Calculated properties

We ran G₀W₀@r²SCAN on cubic lanthanum gallium oxide and found that its G0W0 Fermi surface complexity factor for holes is 2.3, its assured p-type complexity factor calculated with G0W0 is 2.1 and its assured hole density-of-states effective mass (G0W0) is 2.14 m_0.